| Crystal | Space group | Functional | Reflectance at 450 nm [%] | Reflectance at 550 nm [%] | Reflectance at 633 nm [%] | Reflectance at 650 nm [%] |
|---|---|---|---|---|---|---|
| Zn3Ni20P6 | Fm-3m | r2SCAN | 47 | 52 | 56 | 58 |
| HfPd2Sb | P63/mmc | r2SCAN | 42 | 48 | 47 | 47 |
| NbRhIrZn | F-43m | r2SCAN | 53 | 48 | 51 | 50 |
| Pd9InSn2 | P4/mmm | r2SCAN | 62 | 66 | 68 | 67 |